Computed values

Q: What does r²SCAN give for Ru3FeLa2 (space group R-3m)?
A: The interband ε2 (3 eV) is 19 and the interband ε2 (5 eV) is 9.7.

Task: estimate the r²SCAN result for ZnAuMg6 (space group I4/mmm).
Answer: interband ε2 (0.5 eV) 50, interband ε2 (0.75 eV) 59, interband ε2 (1 eV) 65, interband ε2 (1.25 eV) 52, interband ε2 (1.5 eV) 30 and interband ε2 (2 eV) 13

Q: What does r²SCAN give for YIr2Si2 (space group I4/mmm)?
A: The interband ε2 (3 eV) is 11 and the interband ε2 (5 eV) is 9.5.

Task: estimate the r²SCAN result for In2Mg3Ca2 (space group C2/m).
Answer: interband ε2 (0.5 eV) 60, interband ε2 (0.75 eV) 39, interband ε2 (1 eV) 37, interband ε2 (1.25 eV) 32, interband ε2 (1.5 eV) 25 and interband ε2 (2 eV) 17

Task: estimate the r²SCAN result for Pd8Nb (space group I4/mmm).
Answer: interband ε2 (3 eV) 20 and interband ε2 (5 eV) 5.4

Q: What does r²SCAN give for La6In5Ga (space group Cmmm)?
A: The interband ε2 (3 eV) is 9.5 and the interband ε2 (5 eV) is 5.5.

Q: What does r2SCAN+rVV10 give for SnRbCs2Sb2 (space group Ibam)?
A: The interband ε2 (3 eV) is 11 and the interband ε2 (5 eV) is 4.7.

Task: estimate the r²SCAN result for Al6Co (space group Cmcm).
Answer: interband ε2 (3 eV) 27 and interband ε2 (5 eV) 6.0

Q: What does r²SCAN give for Au2LaAs2 (space group I4/mmm)?
A: The interband ε2 (3 eV) is 16 and the interband ε2 (5 eV) is 7.2.

Task: estimate the r²SCAN result for WHo3B7 (space group Cmcm).
Answer: interband ε2 (3 eV) 11 and interband ε2 (5 eV) 8.8

Task: estimate the r²SCAN result for Zn3CuNi2Hf3 (space group P-62m).
Answer: interband ε2 (3 eV) 15 and interband ε2 (5 eV) 8.0

Q: What does r²SCAN give for In4Pd5Sr2 (space group Fmmm)?
A: The interband ε2 (3 eV) is 7.2 and the interband ε2 (5 eV) is 4.6.